First-principles data

According to r2SCAN, Ga2InSn (space group #123) has a width of the hyperbolic frequency range of 0.00 eV and an average interband ε₂ between 800 and 2500 nm of 60.
At the r2SCAN level, YMg3Zn (space group P21/m) shows a width of the hyperbolic frequency range of 0.00 eV and an average interband ε₂ between 800 and 2500 nm of 42.
According to r2SCAN+rVV10, NbS8Ta3 (space group #166) has a width of the hyperbolic frequency range of 0.44 eV and an average interband ε₂ between 800 and 2500 nm of 5.7.
At the r2SCAN+rVV10 level, BiNi2Te3 (space group R-3m) shows a width of the hyperbolic frequency range of 0.00 eV and an average interband ε₂ between 800 and 2500 nm of 35.
At the r2SCAN level, Sr2RuZnN (space group P4/mmm) shows a width of the hyperbolic frequency range of 0.00 eV and an average interband ε₂ between 800 and 2500 nm of 20.
According to r2SCAN, Sr2Pt4Si2As (space group I-4m2) has a width of the hyperbolic frequency range of 0.00 eV and an average interband ε₂ between 800 and 2500 nm of 33.
At the r2SCAN level, Nb3Ta2 (space group #69) shows a width of the hyperbolic frequency range of 0.00 eV and an average interband ε₂ between 800 and 2500 nm of 13.
At the r2SCAN level, C2SbSeZr4 (space group #187) shows a width of the hyperbolic frequency range of 0.00 eV and an average interband ε₂ between 800 and 2500 nm of 33.
At the r2SCAN level, CaHfRh2 (space group #123) shows a width of the hyperbolic frequency range of 0.00 eV and an average interband ε₂ between 800 and 2500 nm of 38.
At the r2SCAN level, Ag6In6La (space group #71) shows a width of the hyperbolic frequency range of 0.00 eV and an average interband ε₂ between 800 and 2500 nm of 45.
At the r2SCAN level, AlPdSi2Sr (space group #119) shows a width of the hyperbolic frequency range of 0.00 eV and an average interband ε₂ between 800 and 2500 nm of 13.
According to r2SCAN, AuBa2In2 (space group #12) has a width of the hyperbolic frequency range of 0.00 eV and an average interband ε₂ between 800 and 2500 nm of 24.
According to r2SCAN, Ag4Ga3La2Sn (space group #115) has a width of the hyperbolic frequency range of 0.00 eV and an average interband ε₂ between 800 and 2500 nm of 30.
According to r2SCAN, TiTa2Al (space group P4/mmm) has a width of the hyperbolic frequency range of 0.00 eV and an average interband ε₂ between 800 and 2500 nm of 42.
According to r2SCAN, Cu6GeIn (space group #25) has a width of the hyperbolic frequency range of 0.00 eV and an average interband ε₂ between 800 and 2500 nm of 28.
At the r2SCAN level, Ag5Se6Sn (space group #12) shows a width of the hyperbolic frequency range of 0.00 eV and an average interband ε₂ between 800 and 2500 nm of 30.
According to r2SCAN, NbTi8 (space group #139) has a width of the hyperbolic frequency range of 0.00 eV and an average interband ε₂ between 800 and 2500 nm of 33.
At the r2SCAN level, Sc4AuAlC2 (space group P-6m2) shows a width of the hyperbolic frequency range of 0.00 eV and an average interband ε₂ between 800 and 2500 nm of 23.
At the r2SCAN level, Ag12Al5Ca2 (space group #166) shows a width of the hyperbolic frequency range of 0.00 eV and an average interband ε₂ between 800 and 2500 nm of 64.
At the r2SCAN level, CuIr2Mg8 (space group #12) shows a width of the hyperbolic frequency range of 0.00 eV and an average interband ε₂ between 800 and 2500 nm of 42.
At the r2SCAN level, Rh2Al (space group Pnma) shows a width of the hyperbolic frequency range of 0.00 eV and an average interband ε₂ between 800 and 2500 nm of 55.
According to r2SCAN, In5Ir (space group #51) has a width of the hyperbolic frequency range of 0.00 eV and an average interband ε₂ between 800 and 2500 nm of 44.
According to r2SCAN, Ba3Ga2Pd2 (space group #71) has a width of the hyperbolic frequency range of 0.00 eV and an average interband ε₂ between 800 and 2500 nm of 25.
At the r2SCAN level, Ag5Ga2Zn5 (space group #12) shows a width of the hyperbolic frequency range of 0.00 eV and an average interband ε₂ between 800 and 2500 nm of 57.
At the r2SCAN level, Rh3Sc2Ti (space group #65) shows a width of the hyperbolic frequency range of 0.00 eV and an average interband ε₂ between 800 and 2500 nm of 30.
At the r2SCAN level, CaScGa2Al2 (space group P-3m1) shows a width of the hyperbolic frequency range of 0.00 eV and an average interband ε₂ between 800 and 2500 nm of 35.